Simulation summary

Na<sub>3</sub>AgH<sub>4</sub> in Pmn2<sub>1</sub>, orthorhombic by r2SCAN shifted to the HSE06 gap => onset of direct absorption at 1 per μm 3.96 eV, computed onset above band gap 0.42 eV, onset of direct absorption at 10 per μm 4.15 eV, direct absorption at 589 nm 0.00 per μm, efficiency of an ideal solar cell 0.5 μm thick by direct absorption 0.2 %
KAgTeCl6 in P312 by r2SCAN+rVV10 shifted to the HSE06 gap => onset of direct absorption at 1 per μm 3.74 eV, computed onset above band gap 0.08 eV, onset of direct absorption at 10 per μm 3.97 eV, direct absorption at 589 nm 0.00 per μm, efficiency of an ideal solar cell 0.5 μm thick by direct absorption 0.5 %
Rb2Zn2TeO6 in C2/m by r2SCAN shifted to the HSE06 gap => onset of direct absorption at 1 per μm 5.01 eV, computed onset above band gap 1.09 eV, onset of direct absorption at 10 per μm 5.48 eV, direct absorption at 589 nm 0.00 per μm, efficiency of an ideal solar cell 0.5 μm thick by direct absorption 0.0 %
CsGdSeS in P6<sub>3</sub>mc, hexagonal by r2SCAN+rVV10 shifted to the HSE06 gap => onset of direct absorption at 1 per μm 3.29 eV, computed onset above band gap 0.49 eV, onset of direct absorption at 10 per μm 3.47 eV, direct absorption at 589 nm 0.00 per μm, efficiency of an ideal solar cell 0.5 μm thick by direct absorption 3.2 %
Al<sub>2</sub>SnBr<sub>8</sub> in C2/m, monoclinic by r2SCAN+rVV10 shifted to the HSE06 gap => onset of direct absorption at 1 per μm 4.20 eV, computed onset above band gap 0.33 eV, onset of direct absorption at 10 per μm 4.23 eV, direct absorption at 589 nm 0.00 per μm, efficiency of an ideal solar cell 0.5 μm thick by direct absorption 0.0 %
ThNa₃F₇ in Cm by r2SCAN shifted to the HSE06 gap with spin–orbit coupling => onset of direct absorption at 1 per μm 8.26 eV, computed onset above band gap 0.47 eV, onset of direct absorption at 10 per μm 9.19 eV, direct absorption at 589 nm 0.00 per μm, efficiency of an ideal solar cell 0.5 μm thick by direct absorption 0.0 %
Ba2GeO4 in Pna21 by r2SCAN shifted to the HSE06 gap => onset of direct absorption at 1 per μm 5.98 eV, computed onset above band gap 0.14 eV, onset of direct absorption at 10 per μm 6.72 eV, direct absorption at 589 nm 0.00 per μm, efficiency of an ideal solar cell 0.5 μm thick by direct absorption 0.0 %
brannerite-type CuV<sub>2</sub>O<sub>6</sub> in C2/m, monoclinic by r2SCAN shifted to the HSE06 gap => onset of direct absorption at 1 per μm 3.46 eV, computed onset above band gap 0.19 eV, onset of direct absorption at 10 per μm 3.83 eV, direct absorption at 589 nm 0.00 per μm, efficiency of an ideal solar cell 0.5 μm thick by direct absorption 1.4 %
CsTl<sub>2</sub>Sb<sub>2</sub>Cl<sub>9</sub> in P-3m1, trigonal by r2SCAN+rVV10 shifted to the HSE06 gap => onset of direct absorption at 1 per μm 2.89 eV, computed onset above band gap 0.22 eV, onset of direct absorption at 10 per μm 3.10 eV, direct absorption at 589 nm 0.00 per μm, efficiency of an ideal solar cell 0.5 μm thick by direct absorption 5.3 %
CsUNb2O8 in P-3m1 by r2SCAN+U shifted to the HSE06 gap => onset of direct absorption at 1 per μm 5.04 eV, computed onset above band gap 1.29 eV, onset of direct absorption at 10 per μm 5.24 eV, direct absorption at 589 nm 0.00 per μm, efficiency of an ideal solar cell 0.5 μm thick by direct absorption 0.0 %
C<sub>26</sub>H<sub>29</sub>HgNO<sub>3</sub> in P1, triclinic by r2SCAN+rVV10 shifted to the HSE06 gap => onset of direct absorption at 1 per μm 4.03 eV, computed onset above band gap 0.19 eV, onset of direct absorption at 10 per μm 4.52 eV, direct absorption at 589 nm 0.00 per μm, efficiency of an ideal solar cell 0.5 μm thick by direct absorption 0.0 %
BaCaTiF<sub>7</sub> in P2<sub>1</sub>/c, monoclinic by r2SCAN+U shifted to the HSE06 gap => onset of direct absorption at 1 per μm 7.32 eV, computed onset above band gap 3.87 eV, onset of direct absorption at 10 per μm 8.41 eV, direct absorption at 589 nm 0.00 per μm, efficiency of an ideal solar cell 0.5 μm thick by direct absorption 0.1 %
Na3Li3ZnF8 in R-3m by r2SCAN shifted to the HSE06 gap => onset of direct absorption at 1 per μm 9.10 eV, computed onset above band gap 1.19 eV, onset of direct absorption at 10 per μm 9.42 eV, direct absorption at 589 nm 0.00 per μm, efficiency of an ideal solar cell 0.5 μm thick by direct absorption 0.0 %
K<sub>2</sub>AgZnBr<sub>5</sub> in Cmc2<sub>1</sub>, orthorhombic by r2SCAN+rVV10 shifted to the HSE06 gap => onset of direct absorption at 1 per μm 3.93 eV, computed onset above band gap 0.54 eV, onset of direct absorption at 10 per μm 5.31 eV, direct absorption at 589 nm 0.00 per μm, efficiency of an ideal solar cell 0.5 μm thick by direct absorption 0.3 %
C14H16N2O3 in P-1 by r2SCAN+rVV10 shifted to the HSE06 gap => onset of direct absorption at 1 per μm 3.46 eV, computed onset above band gap 0.08 eV, onset of direct absorption at 10 per μm 3.60 eV, direct absorption at 589 nm 0.00 per μm, efficiency of an ideal solar cell 0.5 μm thick by direct absorption 1.4 %
C<sub>7</sub>H<sub>13</sub>NO<sub>8</sub> in P2<sub>1</sub>, monoclinic by r2SCAN+rVV10 shifted to the HSE06 gap => onset of direct absorption at 1 per μm 6.32 eV, computed onset above band gap 0.18 eV, onset of direct absorption at 10 per μm 6.36 eV, direct absorption at 589 nm 0.00 per μm, efficiency of an ideal solar cell 0.5 μm thick by direct absorption 0.0 %
La<sub>2</sub>NiMnO<sub>6</sub> in C2/m, monoclinic by r2SCAN+U shifted to the HSE06 gap => onset of direct absorption at 1 per μm 3.35 eV, computed onset above band gap 0.73 eV, onset of direct absorption at 10 per μm 3.39 eV, direct absorption at 589 nm 0.00 per μm, efficiency of an ideal solar cell 0.5 μm thick by direct absorption 1.5 %
C<sub>14</sub>H<sub>14</sub>BrNO<sub>5</sub> in P2<sub>1</sub>, monoclinic by r2SCAN+rVV10 shifted to the HSE06 gap => onset of direct absorption at 1 per μm 4.24 eV, computed onset above band gap 1.32 eV, onset of direct absorption at 10 per μm 4.44 eV, direct absorption at 589 nm 0.00 per μm, efficiency of an ideal solar cell 0.5 μm thick by direct absorption 0.5 %
V<sub>6</sub>O<sub>5</sub>F<sub>19</sub> in P1, triclinic by r2SCAN+U+rVV10 shifted to the HSE06 gap => onset of direct absorption at 1 per μm 4.08 eV, computed onset above band gap 0.56 eV, onset of direct absorption at 10 per μm 4.13 eV, direct absorption at 589 nm 0.00 per μm, efficiency of an ideal solar cell 0.5 μm thick by direct absorption 0.1 %
Rb<sub>4</sub>Cd<sub>3</sub>Cl<sub>10</sub> in I4/mmm, tetragonal by r2SCAN+rVV10 shifted to the HSE06 gap => onset of direct absorption at 1 per μm 4.35 eV, computed onset above band gap 0.77 eV, onset of direct absorption at 10 per μm 5.63 eV, direct absorption at 589 nm 0.00 per μm, efficiency of an ideal solar cell 0.5 μm thick by direct absorption 0.0 %
RbFe<sub>3</sub>P<sub>3</sub>O<sub>8</sub>F<sub>6</sub> in C2/c, monoclinic by r2SCAN+U shifted to the HSE06 gap => onset of direct absorption at 1 per μm 4.00 eV, computed onset above band gap 0.18 eV, onset of direct absorption at 10 per μm 6.98 eV, direct absorption at 589 nm 0.00 per μm, efficiency of an ideal solar cell 0.5 μm thick by direct absorption 0.0 %
C<sub>6</sub>H<sub>13</sub>NO<sub>3</sub> in P-1, triclinic by r2SCAN+rVV10 shifted to the HSE06 gap => onset of direct absorption at 1 per μm 6.94 eV, computed onset above band gap 0.43 eV, onset of direct absorption at 10 per μm 7.48 eV, direct absorption at 589 nm 0.00 per μm, efficiency of an ideal solar cell 0.5 μm thick by direct absorption 0.0 %
Na<sub>3</sub>Ac<sub>2</sub>(BO<sub>3</sub>)<sub>3</sub> in Amm2, orthorhombic by r2SCAN shifted to the HSE06 gap => onset of direct absorption at 1 per μm 5.64 eV, computed onset above band gap 0.45 eV, onset of direct absorption at 10 per μm 7.64 eV, direct absorption at 589 nm 0.00 per μm, efficiency of an ideal solar cell 0.5 μm thick by direct absorption 0.0 %
Ga<sub>2</sub>GeO<sub>5</sub> in Pnnm, orthorhombic by r2SCAN shifted to the HSE06 gap => onset of direct absorption at 1 per μm 4.86 eV, computed onset above band gap 0.39 eV, onset of direct absorption at 10 per μm 5.89 eV, direct absorption at 589 nm 0.00 per μm, efficiency of an ideal solar cell 0.5 μm thick by direct absorption 0.0 %
KMg<sub>2</sub>AlF<sub>8</sub> in C2/m, monoclinic by r2SCAN shifted to the HSE06 gap => onset of direct absorption at 1 per μm 9.06 eV, computed onset above band gap 0.23 eV, onset of direct absorption at 10 per μm 9.91 eV, direct absorption at 589 nm 0.00 per μm, efficiency of an ideal solar cell 0.5 μm thick by direct absorption 0.0 %
Fr<sub>2</sub>PbBr<sub>2</sub>Cl<sub>2</sub> in I4/mmm, tetragonal by r2SCAN+rVV10 shifted to the HSE06 gap => onset of direct absorption at 1 per μm 3.25 eV, computed onset above band gap 0.01 eV, onset of direct absorption at 10 per μm 4.22 eV, direct absorption at 589 nm 0.00 per μm, efficiency of an ideal solar cell 0.5 μm thick by direct absorption 2.5 %
LiNbO3-type FeScO3 in R3c by r2SCAN+U shifted to the HSE06 gap => onset of direct absorption at 1 per μm 4.08 eV, computed onset above band gap 0.10 eV, onset of direct absorption at 10 per μm 4.10 eV, direct absorption at 589 nm 0.00 per μm, efficiency of an ideal solar cell 0.5 μm thick by direct absorption 0.0 %
C<sub>4</sub>H<sub>10</sub>N<sub>4</sub>S<sub>2</sub> in P2<sub>1</sub>/c, monoclinic by r2SCAN+rVV10 shifted to the HSE06 gap => onset of direct absorption at 1 per μm 5.75 eV, computed onset above band gap 0.04 eV, onset of direct absorption at 10 per μm 5.83 eV, direct absorption at 589 nm 0.00 per μm, efficiency of an ideal solar cell 0.5 μm thick by direct absorption 0.0 %
NaPuSnCl6 in P-31c by r2SCAN+rVV10 shifted to the HSE06 gap => onset of direct absorption at 1 per μm 3.48 eV, computed onset above band gap 0.21 eV, onset of direct absorption at 10 per μm 5.35 eV, direct absorption at 589 nm 0.00 per μm, efficiency of an ideal solar cell 0.5 μm thick by direct absorption 1.0 %
Zn2SiO4 in Pnma by r2SCAN shifted to the HSE06 gap => onset of direct absorption at 1 per μm 5.63 eV, computed onset above band gap 0.95 eV, onset of direct absorption at 10 per μm 6.44 eV, direct absorption at 589 nm 0.00 per μm, efficiency of an ideal solar cell 0.5 μm thick by direct absorption 0.0 %
RbZnMnCl<sub>5</sub> in C2/c, monoclinic by r2SCAN+U+rVV10 shifted to the HSE06 gap => onset of direct absorption at 1 per μm 5.39 eV, computed onset above band gap 0.39 eV, onset of direct absorption at 10 per μm 5.64 eV, direct absorption at 589 nm 0.00 per μm, efficiency of an ideal solar cell 0.5 μm thick by direct absorption 0.0 %
C<sub>8</sub>H<sub>4</sub>F<sub>3</sub>NO<sub>3</sub> in Pnma, orthorhombic by r2SCAN+rVV10 shifted to the HSE06 gap => onset of direct absorption at 1 per μm 3.79 eV, computed onset above band gap 0.00 eV, onset of direct absorption at 10 per μm 3.91 eV, direct absorption at 589 nm 0.00 per μm, efficiency of an ideal solar cell 0.5 μm thick by direct absorption 0.3 %